Computed values

PBEsol gives full-Heusler MnNi2Sb a cell volume V of 212.7 Å³ and a number of formula units Z of 4.

LAK gives hexagonal C1 O1 Ta1 V1 (P-6m2) a cell volume V (4 atoms) of 48.25 Å³.

PBE gives monoclinic C1 Si3 (P2_1/m) a cell volume V of 243.3 Å³, a number of atoms in the cell of 16 and a volume per atom of 15.21 Å³.

r2SCAN+rVV10 predicts that rhombohedral Mg10Al3O4(NH)2(CN2)8F (R3m) has a cell volume V (hexagonal axes) of 1438 Å³ and a number of formula units Z of 3.

PET-OMAD-S (machine-learned potential) predicts that MgZn2Se3 (P3m1) has a cell volume V (Z = 1) of 141.5 Å³.

r2SCAN+rVV10 predicts that 1T-TiS2 (P-3m1) has a cell volume V (Z = 1) of 57.84 Å³.

PBEsol predicts that Ta4Ru2NiPdSn4 (I-4) has a cell volume V of 453.4 Å³ and a number of formula units Z of 2.

PET-OMAD-S (machine-learned potential) gives CaCu2O2 (I41/amd) a cell volume V (Z = 4) of 255.6 Å³.

r2SCAN gives orthorhombic Cs2 Pb1 Sn1 (Cmm2) a cell volume V of 848.8 Å³ and a number of formula units Z of 4.

PBEsol predicts that CdAl2Se4 (Cccm) has a cell volume V (Z = 4) of 655.8 Å³ and a volume per atom of 23.42 Å³.

WC predicts that Cs2FBr (Fm-3m) has a cell volume V of 504.9 Å³ and a number of formula units Z of 4.

r2SCAN+rVV10 predicts that monoclinic La6 Sb5 Te1 (C2/m) has a cell volume V (Z = 2) of 831.1 Å³.

r2SCAN gives monoclinic Ge4 Sn1 Te5 (C2/m) a cell volume V of 554.0 Å³ and a number of formula units Z of 2.

PBEsol gives rhombohedral Al1 Co7 Mo3 Nb2 (R3m) a cell volume V (hexagonal axes) of 487.7 Å³ and a number of formula units Z of 3.

r2SCAN predicts that rhombohedral Cr1 O2 Rb1 (R-3m) has a cell volume V (hexagonal axes) of 155.6 Å³ and a number of atoms in the cell of 12.

r2SCAN gives SrBiO3 (P21/c) a cell volume V of 309.6 Å³ and a number of formula units Z of 4.

r2SCAN gives tetragonal Ag5 Hf1 (P4/mmm) a cell volume V (6 atoms) of 107.8 Å³ and a volume per atom of 17.97 Å³.

r2SCAN gives tetragonal Ce1 Cu1 N1 Te1 (P4/nmm) a cell volume V (Z = 2) of 154.7 Å³.

LDA gives Mg2ZnGeO4 (C2/m) a cell volume V of 163.0 Å³ and a number of atoms in the cell of 16.

PW91 gives rhombohedral Al1 Lu2 O6 Y1 (R32) a cell volume V (hexagonal axes) of 410.6 Å³ and a number of formula units Z of 3.

PET-MAD-S 1.6 (machine-learned potential) gives PbFCl-type PbFI a cell volume V of 163.1 Å³ and a number of atoms in the cell of 6.

PET-OMat-S (machine-learned potential) predicts that orthorhombic Hf2 Nb1 O8 Zr1 (Amm2) has a cell volume V (Z = 2) of 269.1 Å³ and a volume per atom of 11.21 Å³.

optB86b-vdW gives rhombohedral Al1 Bi2 In1 Se6 (R3m) a cell volume V (hexagonal axes) of 783.9 Å³ and a number of formula units Z of 3.

PET-OMAD-S (machine-learned potential) gives monoclinic Ge3 Ir2 Ni2 Si1 (Pm) a cell volume V of 111.3 Å³ and a number of formula units Z of 1.